DFT results

When substitutional C on the N site (CN) in ordered In0.25Ga0.75N (#8) (site 2a at 0.69 0 0.69) is calculated with HSE06 hybrid DFT (remark: further charges may be stable), the (0/−) CTL above the VBM is 0.58 eV and the (0/−) CTL below the CBM is 1.60 eV.

We ran r2SCAN meta-GGA on wurtz-stannite CdAg2SiS4 and found that its static dielectric constant is 9.

When PbO2 (plumbic oxide) (#11) is calculated with r2SCAN+rVV10 shifted to the HSE06 gap, the 589 nm refractive index for polarization 30° off the c-axis is 2.25, the refractive index nb at 589 nm is 2.35 and the RI at 589 nm (vibration direction 52° from a) is 2.38. Experimentally, PbO2 (plattnerite, P42/mnm) has a refractive index of 2.3 (in the basal plane).

When Y6C3SeS2 (#12) is calculated with r2SCAN shifted to the HSE06 gap, the n(0) is 3.55, the ε_inf is 12.6, the 589 nm refractive index is 3.21, the long-wavelength refractive-index anisotropy is 0.310, the optical anisotropy Δn (589 nm) is 0.253 and the direct absorption onset at α = 1 μm⁻¹ is 0.72 eV.

When TiBa6O8 (#225) is calculated with SevenNet-l3i5+D3(BJ) (machine-learned potential), the VRH Poisson's ratio is 0.267, the isotropic aggregate VP is 4.934 km/s, the aggregate shear-wave velocity VS is 2.780 km/s and the Debye characteristic temperature from elastic data is 336.1 K.

When free holes in GaYBa2Te5 (#36) is calculated with r2SCAN+SOC (remark: The undoped crystal's own electrons and holes change the coefficient by 10 μV/K or more up to 10¹⁸ per cm³ at 600 K and up to 10¹⁹ at 900 K, and the second set's often at heavier doping and lower temperature too. Those values, of which some even have their sign reversed, hang on the gap, and on giving electrons and holes the same relaxation time. r2SCAN usually makes a gap too narrow. HSE06 gives these bands a gap of 0.82 eV), the 600 K Seebeck coefficient when doped to 1e+18 carriers per cubic centimeter is 424 uV/K, the 600 K Seebeck coefficient when doped to 1e+19 carriers per cubic centimeter is 347 uV/K, the 600 K Seebeck coefficient when doped to 1e+20 carriers per cubic centimeter is 176 uV/K and the 600 K Seebeck coefficient when doped to 1e+21 carriers per cubic centimeter is 48 uV/K.

We ran r2SCAN+SOC on In2Sn2S5 (C2/m) and found that its energy separation of the spin-split valence bands is 0.00 meV, its valence-band spin-splitting coefficient α is 0.00 eV Å, its spin-splitting energy ΔE (CB) is 0.00 meV and its spin-splitting coefficient αCB is 0.00 eV Å.

When InGa6N4As3 (R3m) (-1% biaxial strain in the (0001) plane) is calculated with r2SCAN meta-GGA, the lattice constant a is 3.546 Å, the c lattice constant is 62.77 Å, the theoretical density is 5.931 g cm⁻³, the average nearest-neighbor distance ⟨dNN⟩ is 2.064 Å, the distance from arsenic to the closest atom in its first coordination shell is 2.323 Å and the maximum first-shell bond length around arsenic is 2.624 Å.

We ran r2SCAN+rVV10 on the (10-10) surface of Ta2MnCo3 (P63/mmc) and found that its workfunction is 4.5 eV.

When SnCsI4 (#63) is calculated with r2SCAN+rVV10, the normalized first moment of the occupied I 5p projected density of states about EF is -2.10 eV.

When Y2Cu3GaAl4 (P-4m2) is calculated with r2SCAN meta-GGA, the wavelength of the dip in R(λ) is 630 nm and the minimum reflectance of the dip is 45 %.

We ran r2SCAN+rVV10 on Cr2K2SiSe6 (#12) and found that its magnetization M is 0.0 μ_B/atom.

When Cu2MoTaTi2 (#99) is calculated with r2SCAN meta-GGA, the DOS near EF (about ±0.2 eV) is 0.742 states/eV per atom.

We ran r2SCAN+rVV10 on ordered Ba0.5Sr0.5Cu (#187) and found that its unscreened Drude plasma energy is 2.99 eV, its minimum unscreened plasma energy over polarizations is 2.90 eV, its localized surface plasmon resonance quality factor −ε1/ε2 at 633 nm is 1.3, its solar absorptivity of the opaque material is 38 % and its visible light transmittance of a 10 nm film is 52 %.

When SrSn0.25Ti0.75O3/PbTiO3, strained to PbTiO3 (001) is calculated with a dielectric-dependent hybrid+SOC, the valence band step from PbTiO3 to SrSn0.25Ti0.75O3 is -1.077 eV, the calculated band gap Eg of SrSn0.25Ti0.75O3 is 3.757 eV and the calculated band gap Eg of PbTiO3 is 2.467 eV.

We ran r2SCAN meta-GGA on AlIn3Sb3As (#8) (-1.5% uniaxial strain along [100], other dimensions held) and found that its lowest zone-center optical phonon frequency (negative if imaginary) is 47.01 cm-1.

When MgNi3C (Pm-3m) is calculated with r2SCAN+SOC, the orbital moment of Ni for a-axis magnetisation is 0.007 μB.

When IrSr (#63) is calculated with r2SCAN meta-GGA, the Sr 4d partial density of states at the Fermi level per eV per Sr atom is 0.23 and the Ir 5d partial density of states at the Fermi level per eV per Ir atom is 0.45.

We ran r2SCAN meta-GGA on La3CoSn (P-1) and found that its shear modulus μ is 18.1 GPa, its Young's modulus is 47.8 GPa, its Poisson's ratio is 0.32, its theoretical density is 6.82 g cm⁻³, its modulus of hydrostatic compression is 42.0 GPa and its universal anisotropic index is 0.71.

We ran HSE06+SOC on free holes in Ga2Cu2Te3S (#5) and found that its peak τ-scaled power factor σS²/τ at 300 K is 5.8 ×10¹⁰ W/(m K² s), its peak τ-scaled power factor σS²/τ at 600 K is 22 ×10¹⁰ W/(m K² s) and its peak τ-scaled power factor σS²/τ at 900 K is 44 ×10¹⁰ W/(m K² s).

When WRuN (#74) is calculated with DFT (PBEsol), the DOS near EF (about ±0.2 eV) is 0.633 states/eV per atom, the polarization-averaged intraband plasma energy is 4.142 eV and the ρ0λ averaged over transport directions is 10.79 10⁻¹⁶ Ω m².

When NiCo2 (#164) is calculated with r2SCAN meta-GGA, the shear modulus μ is 107 GPa, the Young's modulus is 276 GPa, the Poisson's ratio is 0.30, the theoretical density is 9.20 g cm⁻³, the modulus of hydrostatic compression is 225 GPa and the universal anisotropic index is 1.1.

We ran r2SCAN meta-GGA on In3Mg2Sr3 (#63) and found that its ρ × λ (worst axis) is 35.8 ×10⁻¹⁶ Ω m².

We ran r2SCAN meta-GGA on Ti47Zr27Al26 glass (remark: a learned potential made the glass; some cells are partly ordered) and found that its isochoric specific heat capacity from harmonic phonons at 500 K is 0.447 kJ/(kg K) and its isochoric specific heat capacity from harmonic phonons at 600 K is 0.451 kJ/(kg K).

When Cu5Pd6Y (#65) is calculated with r2SCAN meta-GGA, the formation enthalpy is -0.3 eV per atom.

We ran r2SCAN+U on Nb2CoMg2O8 (#15) and found that its energy above hull (E_hull) is 15 meV/atom and its theoretical density is 4.86 g cm⁻³.

We ran r2SCAN+U on Mo8Sc7LaBa16O48 (#139) and found that its theoretical density is 6.18 g cm⁻³ and its energy relative to the most stable decomposition products is 10 meV/atom.

We ran r2SCAN's bands fitted to HSE06's (with spin-orbit coupling) on ZnTe (zinc telluride) (#216) (temperature: 900, bands: hse06, carriers: electrons, doping: 19) and found that its HSE06+SOC band gap of the bands used is 2.02 eV.

When 39.6Al2O3·50.7SiO2·9.7Y2O3 glass is calculated with r2SCAN+rVV10 (remark: a learned potential made the glass), the mass per unit volume is 3.13 g cm⁻³.

We ran r2SCAN+rVV10 on Os(10-10) on a Bi2O2Se(112) substrate (remark: this method failed a lab check: work of separation) and found that its ideal work of separation (W_sep) is 2.19 J/m^2.

When free holes in ZnNa2GeO4 (#7) is calculated with r2SCAN+SOC (remark: The holes are so heavy that they may hop rather than move in bands, which the calculation assumes), the 300 K Seebeck coefficient when doped to 1e+18 carriers per cubic centimeter is 769 uV/K, the 300 K Seebeck coefficient when doped to 1e+19 carriers per cubic centimeter is 570 uV/K, the 300 K Seebeck coefficient when doped to 1e+20 carriers per cubic centimeter is 373 uV/K and the 300 K Seebeck coefficient when doped to 1e+21 carriers per cubic centimeter is 181 uV/K.

We ran r2SCAN meta-GGA on Ir5Nb4Hf (#123) and found that its lightness (L*) is 79, its a* (CIELAB colour) is -2, its b* coordinate in CIELAB colour space is -4 and its colour coordinate C* (CIELAB) is 4.